Task: estimate the r2SCAN+rVV10 result for K3 Pa1 Pu2 Te6 [C2/m, monoclinic].
Answer: energy above hull 0.0 meV/atom, cohesive energy 4.05 eV/atom, states at Fermi level 0.78 per eV per atom, unenhanced Sommerfeld coefficient 22.1 mJ/(mol K²), density 6.05 g/cm³ and formation energy with spin-orbit coupling -1.350 eV/atom

Task: estimate the r²SCAN result for Pd8 Se1 Sn2 [C2/m, monoclinic].
Answer: energy above hull 62 meV/atom, cohesive energy 4.18 eV/atom, states at Fermi level 0.39 per eV per atom, unenhanced Sommerfeld coefficient 10.1 mJ/(mol K²), density 10.67 g/cm³ and formation energy with spin-orbit coupling -0.373 eV/atom

Task: estimate the r²SCAN result for Ag1 Zn2 [C2/m, monoclinic].
Answer: energy above hull 18 meV/atom, cohesive energy 1.97 eV/atom, states at Fermi level 0.23 per eV per atom, unenhanced Sommerfeld coefficient 1.65 mJ/(mol K²) and density 8.74 g/cm³

Task: estimate the r²SCAN result for Ag1 Ba2 Pd1 [P4/mmm, tetragonal].
Answer: energy above hull 35 meV/atom, cohesive energy 3.15 eV/atom, states at Fermi level 0.54 per eV per atom, unenhanced Sommerfeld coefficient 5.12 mJ/(mol K²) and density 6.51 g/cm³